r²SCAN+U gives Cu2FeSbO6 (P1) a 11 component of the elastic stiffness tensor in Voigt notation of 306 GPa, a 12 component of the elastic stiffness tensor in Voigt notation of 146 GPa, a 13 component of the elastic stiffness tensor in Voigt notation of 127 GPa, a 22 component of the elastic stiffness tensor in Voigt notation of 273 GPa, a 23 component of the elastic stiffness tensor in Voigt notation of 127 GPa and a 33 component of the elastic stiffness tensor in Voigt notation of 265 GPa. r²SCAN+rVV10 predicts that C2H6TeSBr4 (P-1) has a C 2p electron count per atom (filled states) of 3.4, a H 1s electron count per atom (filled states) of 0.6, an occupied H 1s band center relative to the valence band maximum of -5.15 eV, a Te 5s electron count per atom (filled states) of 2.0, an occupied Te 5s band center relative to the valence band maximum of -11.11 eV and a Te 5p electron count per atom (filled states) of 2.9. DFT (r2SCAN) predicts that Sr3Co(CN)3 (P6_3/m) has an electron effective mass m_n* (density of states) of 0.95 m₀, a N_c at 300 K of 2.3e+19 cm⁻³, a spacing of the two lowest CBs of 0.65 eV, an effective hole mass of 3.9 m₀, a hole DOS effective mass of 11 m₀ and an effective density of states in the valence band at 300 K of 9.5e+20 cm⁻³. DFT (r2SCAN) predicts that ZnCN2 (zinc cyanamide) (I-42d) has a formation energy from the elements of -0.15 eV atom⁻¹.